{"compound": "CeHf3O8", "space_group": "P-1", "system": "at 600 K", "method": "r²SCAN", "lattice thermal conductivity (κl) along [100] [W m-1 K-1]": 2.0, "LTC along the b-axis [W m-1 K-1]": 2.2, "LTC along the c-axis [W m-1 K-1]": 2.0}
{"compound": "SrDy2S4", "space_group": "Pnma", "system": "at 600 K", "method": "r²SCAN", "lattice thermal conductivity (kL) [W m-1 K-1]": 1.2, "κL (isotopically pure) [W m-1 K-1]": 1.2, "lattice thermal conductivity κL for 100 nm grains [W m-1 K-1]": 0.98, "lattice thermal diffusivity [mm²/s]": 0.71, "volumetric heat capacity at constant volume [MJ/(m³ K)]": 1.66, "heat-capacity-weighted relative anharmonic linewidth (% of phonon frequency)": 4.9}
{"compound": "LaUO2Cl2", "space_group": "P4mm, tetragonal", "system": "at 600 K", "method": "r²SCAN+U", "lattice thermal conductivity (kL) [W m-1 K-1]": 1.8, "κL (isotopically pure) [W m-1 K-1]": 1.8, "lattice thermal conductivity κL for 100 nm grains [W m-1 K-1]": 1.6, "lattice thermal diffusivity [mm²/s]": 0.86, "volumetric heat capacity at constant volume [MJ/(m³ K)]": 2.09, "heat-capacity-weighted relative anharmonic linewidth (% of phonon frequency)": 6.0}
{"compound": "Ba3AlAs3", "space_group": "Cmce, orthorhombic", "system": "at 600 K", "method": "r²SCAN+rVV10", "lattice thermal conductivity (kL) [W m-1 K-1]": 0.63, "κL (isotopically pure) [W m-1 K-1]": 0.63, "lattice thermal conductivity κL for 100 nm grains [W m-1 K-1]": 0.54, "lattice thermal diffusivity [mm²/s]": 0.50, "volumetric heat capacity at constant volume [MJ/(m³ K)]": 1.26, "heat-capacity-weighted relative anharmonic linewidth (% of phonon frequency)": 5.2}